Calculations on RaMn2P2 (No. 139) with DFT-r2SCAN yield a field gradient Vzz (Ra) of -14.9 ×10²¹ V/m², a field gradient's asymmetry (Ra) of 0.00, a field gradient Vzz (Mn) of 2.87 ×10²¹ V/m², a field gradient's asymmetry (Mn) of 0.00, a quadrupole coupling size (Mn) of 22.9 MHz and a highest NQR line (Mn) of 6.87 MHz.
With DFT-r2SCAN, we obtain for Na3CrTi2S6 (C2/m) a field gradient Vzz (Cr) of -1.07 ×10²¹ V/m², a field gradient's asymmetry (Cr) of 0.88, a quadrupole coupling size (Cr) of 3.87 MHz, a highest NQR line (Cr) of 2.17 MHz, a field gradient Vzz (Ti) of 1.07 ×10²¹ V/m² and a field gradient's asymmetry (Ti) of 0.23.
Calculations on Sc5Co2IrIn2 (No. 127) with DFT-r2SCAN yield a field gradient Vzz (Co) of 5.20 ×10²¹ V/m², a field gradient's asymmetry (Co) of 0.90, a quadrupole coupling size (Co) of 52.8 MHz, a highest NQR line (Co) of 10.3 MHz, a field gradient Vzz (In) of -6.78 ×10²¹ V/m² and a field gradient's asymmetry (In) of 0.45.
Calculations on Ba2Cu2FeF11 (P32) with r2SCAN+U yield a field gradient Vzz (Fe) of 2.15 ×10²¹ V/m² and a field gradient's asymmetry (Fe) of 0.56.
Calculations on ScCrRu2C (P4/mmm) with DFT-r2SCAN yield a field gradient Vzz (C) of -0.48 ×10²¹ V/m² and a field gradient's asymmetry (C) of 0.00.
Calculations on V2Ru3Ir3 (No. 187) with DFT-r2SCAN yield a field gradient Vzz (Ru) of -3.09 ×10²¹ V/m², a quadrupole coupling size (Ru) of 34.4 MHz and a highest NQR line (Ru) of 10.2 MHz.
With DFT-r2SCAN, we obtain for LaCoC2 (No. 9) a field gradient Vzz (La) of 6.36 ×10²¹ V/m², a field gradient's asymmetry (La) of 0.13, a quadrupole coupling size (La) of 31.7 MHz, a highest NQR line (La) of 6.77 MHz, a field gradient Vzz (Co) of -4.68 ×10²¹ V/m² and a field gradient's asymmetry (Co) of 0.48.
Calculations on LiAc2RuO6 (No. 14) with DFT-r2SCAN yield a field gradient Vzz (Ru) of 0.56 ×10²¹ V/m², a field gradient's asymmetry (Ru) of 0.87, a quadrupole coupling size (Ru) of 6.27 MHz and a highest NQR line (Ru) of 1.70 MHz.
With DFT-r2SCAN, we obtain for Ba6Re2ON6 (No. 148) a field gradient Vzz (N) of 5.98 ×10²¹ V/m², a field gradient's asymmetry (N) of 0.40, a quadrupole coupling size (N) of 2.96 MHz and a highest NQR line (N) of 2.51 MHz.
With r2SCAN+rVV10, we obtain for C6H9KO8 (P21) a field gradient Vzz (K) of -1.86 ×10²¹ V/m², a field gradient's asymmetry (K) of 0.88, a quadrupole coupling size (K) of 2.71 MHz and a highest NQR line (K) of 1.52 MHz.
Calculations on LiBa2AlS4 (No. 11) with r2SCAN+rVV10 yield a field gradient Vzz (Li) of -0.094 ×10²¹ V/m², a field gradient's asymmetry (Li) of 0.11, a quadrupole coupling size (Li) of 0.091 MHz, a highest NQR line (Li) of 0.046 MHz, a field gradient Vzz (Al) of 0.45 ×10²¹ V/m² and a field gradient's asymmetry (Al) of 0.56.
Calculations on Sc5ZrIn3 (P63/mcm) with DFT-r2SCAN yield a field gradient Vzz (Zr) of -3.89 ×10²¹ V/m², a field gradient's asymmetry (Zr) of 0.00, a quadrupole coupling size (Zr) of 16.6 MHz, a highest NQR line (Zr) of 4.97 MHz, a field gradient Vzz (In) of 3.71 ×10²¹ V/m² and a field gradient's asymmetry (In) of 0.50.
With DFT-r2SCAN, we obtain for Ba3ZnIn3 (C2/m) a field gradient Vzz (Zn) of -3.39 ×10²¹ V/m², a field gradient's asymmetry (Zn) of 0.82, a quadrupole coupling size (Zn) of 10.0 MHz and a highest NQR line (Zn) of 2.73 MHz.
Calculations on Hf3Zr2Rh2 (C2/m) with DFT-r2SCAN yield a field gradient Vzz (Zr) of 3.49 ×10²¹ V/m², a field gradient's asymmetry (Zr) of 0.59, a quadrupole coupling size (Zr) of 14.8 MHz, a highest NQR line (Zr) of 4.20 MHz, a field gradient Vzz (Rh) of 10.1 ×10²¹ V/m² and a field gradient's asymmetry (Rh) of 0.66.
With DFT-r2SCAN, we obtain for AcNpPO2 (Cmcm) a field gradient Vzz (Ac) of 22.7 ×10²¹ V/m², a field gradient's asymmetry (Ac) of 0.68 and a field gradient Vzz (P) of 1.10 ×10²¹ V/m².
Calculations on CeNiSb2 (P21/m) with DFT-r2SCAN yield a field gradient Vzz (Ni) of 1.14 ×10²¹ V/m², a field gradient's asymmetry (Ni) of 0.37, a quadrupole coupling size (Ni) of 4.46 MHz and a highest NQR line (Ni) of 2.28 MHz.
With DFT-r2SCAN, we obtain for Sc2Pt4AlGe (No. 38) a field gradient Vzz (Al) of -1.37 ×10²¹ V/m², a field gradient's asymmetry (Al) of 0.39, a quadrupole coupling size (Al) of 4.85 MHz, a highest NQR line (Al) of 1.42 MHz, a field gradient Vzz (Ge) of 6.63 ×10²¹ V/m² and a field gradient's asymmetry (Ge) of 0.36.
With DFT-r2SCAN, we obtain for Ba4Ag2O (No. 11) a field gradient Vzz (O) of -0.50 ×10²¹ V/m², a field gradient's asymmetry (O) of 0.87, a quadrupole coupling size (O) of 0.307 MHz and a highest NQR line (O) of 0.083 MHz.
With DFT-r2SCAN, we obtain for SrAg2AlS4 (I222) a field gradient Vzz (Al) of 0.41 ×10²¹ V/m², a field gradient's asymmetry (Al) of 0.63, a quadrupole coupling size (Al) of 1.45 MHz, a highest NQR line (Al) of 0.407 MHz, a field gradient Vzz (S) of -8.26 ×10²¹ V/m² and a field gradient's asymmetry (S) of 0.94.
With r2SCAN+U, we obtain for Cs3Pb2CuF9 (No. 12) a field gradient Vzz (Pb) of -9.77 ×10²¹ V/m², a field gradient's asymmetry (Pb) of 0.46, a field gradient Vzz (Cu) of -22.1 ×10²¹ V/m², a field gradient's asymmetry (Cu) of 0.01, a quadrupole coupling size (Cu) of 118 MHz and a highest NQR line (Cu) of 58.8 MHz.
Calculations on LiSn3Sb(PO4)6 (No. 146) with DFT-r2SCAN yield a field gradient Vzz (Li) of 0.00 ×10²¹ V/m², a field gradient Vzz (Sb) of 0.38 ×10²¹ V/m², a field gradient's asymmetry (Sb) of 0.00, a quadrupole coupling size (Sb) of 5.03 MHz and a highest NQR line (Sb) of 1.51 MHz.
With DFT-r2SCAN, we obtain for MgZnSi2O6 (C2/c) a field gradient Vzz (Mg) of -1.41 ×10²¹ V/m², a field gradient's asymmetry (Mg) of 0.24, a quadrupole coupling size (Mg) of 6.77 MHz, a highest NQR line (Mg) of 2.01 MHz, a field gradient Vzz (Zn) of -9.46 ×10²¹ V/m² and a field gradient's asymmetry (Zn) of 0.31.
With DFT-r2SCAN, we obtain for Sc6FeS2 (P-62m) a field gradient Vzz (Fe) of 1.90 ×10²¹ V/m², a field gradient's asymmetry (Fe) of 0.00, a field gradient Vzz (S) of -1.40 ×10²¹ V/m², a field gradient's asymmetry (S) of 0.00, a quadrupole coupling size (S) of 2.35 MHz and a highest NQR line (S) of 1.17 MHz.
Calculations on Th6IrCl15 (No. 229) with r2SCAN+rVV10 yield a field gradient Vzz (Th) of -19.7 ×10²¹ V/m², a field gradient's asymmetry (Th) of 0.00, a quadrupole coupling size (Th) of 1482 MHz, a highest NQR line (Th) of 444 MHz and a field gradient Vzz (Ir) of 0.00 ×10²¹ V/m².